DFT results

r2SCAN gives TaV2Fe3 (P4/mmm) a maximum ρλ over the transport axes of 19.0 ×10⁻¹⁶ Ω m² and a degree of spin polarization of the current of 50 %. HSE06 gives Ca4Fe9O17 (#1) a calculated smallest direct gap of 0.94 eV. r2SCAN predicts that MnCuZnGa (#47) has a spectral extent of optical hyperbolicity of 0.00 eV and an interband ε2 averaged over 800–2500 nm of 36. HSE06 + SOC gives electron transport in Mg4Te3Se (#160) a maximum power factor divided by relaxation time at room temperature of 1.9 ×10¹⁰ W/(m K² s), a maximum power factor divided by relaxation time at 600 K of 5.0 ×10¹⁰ W/(m K² s) and a maximum power factor divided by relaxation time at 900 K of 11 ×10¹⁰ W/(m K² s). CHGNet 0.3.0 (machine-learned potential) predicts that Au2Co2TeO6 (#12) (under biaxial strain of +3% in the (010) plane) has a cell volume per atom of 14.8 A^3/atom. r2SCAN predicts that Pd4PtCu3 (#71) has an interband contribution to ε2 at 0.5 eV of 121, an interband contribution to ε2 at 0.75 eV of 91, an interband contribution to ε2 at 1 eV of 55, an interband contribution to ε2 at 1.25 eV of 36, an interband contribution to ε2 at 1.5 eV of 28 and an interband contribution to ε2 at 2 eV of 18. r²SCAN+rVV10 predicts that SrAu (#221) has a calculated density of 8.77 g cm⁻³, a cohesive energy per atom of 3.61 eV atom⁻¹ and a total DOS at the Fermi energy of 0.658 per eV per atom. HSE06 + SOC predicts that Ag2HgGeSe3S (Cm) has a conductivity-to-relaxation-time ratio (undoped, most conductive direction, 600 K) of 0.0016 ×10¹⁸ per Ω m s, a conductivity-to-relaxation-time ratio (undoped, most conductive direction, 900 K) of 0.046 ×10¹⁸ per Ω m s, a second-largest principal value of intrinsic σ/τ at 600 K of 0.0011 ×10¹⁸ per Ω m s, a second-largest principal value of intrinsic σ/τ at 900 K of 0.034 ×10¹⁸ per Ω m s, a smallest eigenvalue of the σ/τ tensor at zero doping and 600 K of 0.00092 ×10¹⁸ per Ω m s and a smallest eigenvalue of the σ/τ tensor at zero doping and 900 K of 0.028 ×10¹⁸ per Ω m s. r2SCAN predicts that MgHf3N4 (#221) (+3.6% shear, axes [001] and [110]) has a lowest Γ-point phonon frequency excluding acoustic modes (imaginary reported as negative) of 137.8 1/cm. r2SCAN gives a Sc4CoPt(110) slab (#97) a surface formation energy of 1.44 J/m^2. r2SCAN gives Ca2LaAl6 (#191) a Drude plasma energy ħΩ_p of 4.20 eV, a root mean square (RMS) electron velocity on the Fermi surface of 5.83 ×10⁵ m/s, a resistivity–mean free path product (ρλ) of 17.1 ×10⁻¹⁶ Ω m², a smallest principal plasma frequency of 3.46 eV, a highest plasma frequency ωp in any direction of 5.39 eV and a ρ0λ along the best axis of 10.7 ×10⁻¹⁶ Ω m². r²SCAN+rVV10 predicts that SiC2N4(111) grown on Rb2Se(111) has a shortest interfacial contact distance of 2.21 angstrom. r²SCAN+rVV10 gives bilayer HfSe2 (remark: this method failed a lab check: work of separation) an ideal work of separation of 0.284 J/m^2. SG4 predicts that MgTiAgIn (P4mm) has a DOS within ~0.2 eV of EF of 0.692 states/eV per atom, an average vF of 3.504 10⁵ m/s, a free-carrier plasma energy averaged over all directions of 3.930 eV, an unscreened plasma energy in the basal plane of 3.873 eV, a Drude plasma frequency for light polarized along c of 4.042 eV and a product of resistivity and electron mean free path, averaged over directions of 13.73 10⁻¹⁶ Ω m². r²SCAN+rVV10 predicts that an Ag2GeTe3(100) slab (#36) has a surface ionization potential (IP) of 5.08 eV. HSE06 gives an Y4AlCl5(010) slab (#12) (7.5 Å thick) a calculated electronic band gap of 0.33 eV. HSE06 gives Ba2CuO3 (#71) (under biaxial strain of +1.5% in the (001) plane) a DOS within ~0.2 eV of EF of 0.089 states/eV per atom, a ΔE vs. the undeformed cell of 3.168 meV atom⁻¹ and a mean in-plane normal stress in the tension-positive convention of 1.964 GPa. r2SCAN predicts that a Rb2SnSi3O9(10-10) slab (#176) has a surface formation energy of 0.91 J/m^2. r2SCAN gives YNiGaAl3 (#63) a cell volume per atom of 17.0 A^3/atom. r2SCAN predicts that NaGeNbO5 (C2/c) has an effective mass of holes at 13° to the ab-plane normal of 3.5 m_0, a hole effective mass along [010] of 7.8 m_0 and a mh* (13° from a) of 8.1 m_0. r²SCAN+rVV10 gives HgCdTe2(001) [zincblende (100)] grown on Mg3NF3(100) a work of separation W_sep of 0.36 J/m^2, a shortest interfacial contact distance of 2.40 angstrom and an interface dipole (ID) of 0.57 eV. HSE06 predicts that Si3Ge (#115) has a calculated E_CBM − E_VBM with spin-orbit coupling of 0.85 eV. r²SCAN + SOC predicts that p-type carriers in Ag2InAlSe4 (#82) (remark: The undoped crystal's own electrons and holes change the coefficient by 10 μV/K or more up to 10¹⁸ per cm³ at 900 K, and the second set's often at heavier doping and lower temperature too. Those values hang on the gap, and on giving electrons and holes the same relaxation time. r2SCAN usually makes a gap too narrow. HSE06 gives these bands a gap of 1.57 eV) has a maximum power factor divided by relaxation time at room temperature of 15 ×10¹⁰ W/(m K² s), a maximum power factor divided by relaxation time at 600 K of 34 ×10¹⁰ W/(m K² s) and a maximum power factor divided by relaxation time at 900 K of 45 ×10¹⁰ W/(m K² s). HSE06 gives Na3NpO4 (#69) a calculated smallest direct gap of 3.22 eV.